Within r2SCAN+U, NiZnSi2O6 in C2/c, #15 is found to have a computed electronic band gap of 4.16 eV. Within HSE, AlHgSbTe in Pmn2_1, #31 is found to have a computed smallest direct gap of 1.14 eV. Within PET-OMAD-S+D3(BJ) (machine-learned potential), Mo2WSe6 in P-6m2, #187 (biaxial ε_∥ = -3%, (0001) plane) is found to have an energy difference ΔE with respect to the unstrained lattice of 26.75 meV atom⁻¹ and a direction-averaged in-plane stress σ_ip (positive for tension) of -7.733 GPa. hexagonal TaB2 (0001) on top of cubic K2Se (111) was studied in r2SCAN+rVV10 (remark: this method failed a lab check: work of separation), where its work of separation (WoS) equals 0.57 J/m². cubic SiGe (110) on top of orthorhombic YCrO3 (001) was studied in r2SCAN+rVV10, where its work of separation (WoS) equals 2.06 J/m², its minimum atom–atom distance between film and substrate equals 1.75 Å and its interfacial dipole equals 1.71 eV. Within r2SCAN with HSE06 band edges, antisite mercury on the sulfur sublattice (HgS) in BeHgS2 in I-42d, #122 is found to have a number of unpaired electrons in the +2 charge state of 0.00, a number of unpaired electrons in the +1 charge state of 1 and a number of unpaired electrons in the -1 charge state of 1. Pd3Mg3Sc in R3m, #160 was studied in r²SCAN, where its CIELAB lightness L* equals 84, its CIELAB a* (+ red, − green) equals 2, its CIELAB b* (+ yellow, − blue) equals 11 and its chroma C* equals 11. Au2NiTa in P4mm, #99 was studied in r²SCAN, where its magnitude of the Ni quadrupole coupling constant equals 4.77 MHz and its highest Ni NQR frequency equals 2.39 MHz. Within r2SCAN+rVV10, orthorhombic MoGe2 (001) on top of hexagonal PtSn (10-10) is found to have a work of separation (WoS) of 2.24 J/m², a minimum atom–atom distance between film and substrate of 2.41 Å and a contact potential difference Φ(MoGe2) − Φ(PtSn) of -0.24 eV. Within r²SCAN, Nb9O21(AsO4) in C2 is found to have a modulus of rigidity of 75 GPa and a Young's modulus E of 194 GPa. Cl on O's site next to interstitial O in monoclinic ZrO2 in P21/c was studied in r²SCAN (remark: Cl_O–O_i(+5) has rearranged away from the named sites; the host may rearrange around Cl_O–O_i(+5); Cl_O–O_i(+5) may not be converged; Cl_O–O_i(+3) has rearranged away from the named sites), where its (5+/3+) charge transition level above the VBM equals -0.46 eV. Ga2MgCa6 in Immm, #71 was studied in r²SCAN, where its average volume per atom equals 32.8 Å3/atom. Cu5Co in P4/mmm, #123 (under uniaxial strain of +0.75% in the [001] direction) was studied in GGA-PBEsol, where its lowest Γ-point phonon frequency excluding acoustic modes (imaginary reported as negative) equals 90.22 cm-1. Ba3InPu2O9 in P-3m1 was studied in HSE, where its computed smallest direct gap equals 1.47 eV. Within r2SCAN+rVV10, SbOF in Pnma is found to have a pressure derivative of the band gap of -16.6 meV/GPa, a computed V(dE_g/dV) of 0.48 eV, a computed derivative of the smallest direct gap with respect to ln V of 0.48 eV and a bulk modulus of 28.9 GPa. Within MACE-MPA-0+D3(BJ) (machine-learned potential), AlYCl6 in C2, #5 is found to have a lowest Γ-point phonon frequency excluding acoustic modes (imaginary reported as negative) of 52.10 cm-1. The oxygen vacancy (VO) in carlfriesite (CaTe3O8) (crystallographic site 8f, atomic coordinates (0.1, 0.24, 0.12)) was studied in HSE (remark: From another starting structure this defect rearranged the whole cell, so a lower form exists, its energies are upper limits, and its levels may be wrong), where its (2+/0) charge transition level above the VBM equals 1.29 eV and its (2+/0) charge transition level below the CBM equals 2.41 eV. Within r2SCAN+U shifted to the HSE06 gap, Ni2ZnO4 in I4_1/amd, #141 is found to have a computed blueshift of the absorption onset from the bandgap of 0.36 eV, a direct absorption onset at α = 10 μm⁻¹ of 2.12 eV, a 589 nm absorption coefficient due to k-conserving transitions of 8.4 per μm and an ideal PCE at 0.5 μm absorber thickness (direct transitions only) of 17.9 %. Tl2YLaTeS3 in Pm, #6 was studied in PET-MAD-S 1.6 (machine-learned potential), where its polycrystalline shear wave velocity equals 1.708 km s⁻¹ and its Debye temperature from elastic constants equals 181.2 K. The 151Eu Mössbauer spectrum of EuSbBS4 in Pnma, #62 was studied in r²SCAN, where its Eu Mössbauer shift δ (w.r.t. EuF3) equals -13.6 mm/s, its nuclear quadrupole coupling constant of europium equals -5.13 mm/s, its europium electric field gradient (V_zz) equals -4.08 ×10²¹ V/m² and its asymmetry parameter η of the Eu EFG tensor equals 0.69. a (011)-oriented TcTiPb2O6 surface in C2/m, #12 was studied in r²SCAN, where its surface energy σ equals 0.88 J/m². Ba6Sb2PCl3 in C2/m, #12 was studied in r2SCAN+rVV10, where its computed direct gap E_g,dir with spin-orbit coupling included equals 1.10 eV. Within r2SCAN+rVV10, C12H12N2O2 in C2/c, #15 is found to have a distance between the nearest carbon and hydrogen atoms of 1.08 Å, a distance between the nearest oxygen and nitrogen atoms of 1.29 Å, a distance between the nearest carbon and nitrogen atoms of 1.36 Å and a d_NN(C–C) of 1.38 Å. Within r2SCAN+rVV10, ferroelectric orthorhombic HfO2 (100) on top of rhombohedral SbI3 (10-11) is found to have a work of separation (WoS) of 0.48 J/m², a minimum atom–atom distance between film and substrate of 2.01 Å and an interfacial dipole of -0.21 eV. Within r2SCAN+rVV10, AlNa2CsSb2 in Ibam, #72 is found to have an antimony electric field gradient (V_zz) of 14.7 ×10²¹ V/m², an asymmetry parameter η of the Sb EFG tensor of 0.41, a magnitude of the Sb quadrupole coupling constant of 193 MHz and a highest Sb NQR frequency of 56.0 MHz. ReSi on Si(110), with segregated Sr was studied in r²SCAN, where its specific interfacial energy equals 1.17 J/m². V8Lu3SiO24 in P1, #1 was studied in HSE, where its computed electronic band gap equals 2.38 eV. Within r2SCAN+rVV10, C3H10CdCl2O2S in Pna21 is found to have a C11 of 23.2 GPa, a C12 of 11.5 GPa, a C13 of 7.5 GPa, a C22 of 18.6 GPa, a C23 of 8.9 GPa and a C33 of 34.4 GPa. Within HSEsol, arsenic at the selenium position (AsSe) (site 1 of 2) in a sheet of ZrSe2I2 (on 1 of 12 sublattice sites) is found to have an electron affinity of 4.82 eV. Sr4BiPO in I4mm was studied in r2SCAN+rVV10, where its c_v at 298 K equals 0.272 J g⁻¹ K⁻¹. Rh6VNb in P-6m2, #187 was studied in HSE, where its DOS within ~0.2 eV of E_F equals 0.474 states/eV per atom. Within r2SCAN+rVV10, WNi2Se4 in I-42m, #121 (temp. 300 K) is found to have a cubic force at classical thermal amplitudes (% of harmonic) of 18, a percent 4-phonon contribution to τ⁻¹ of heat-carrying phonons of 16 and a percentage contribution of tunneling to thermal conductivity of 2.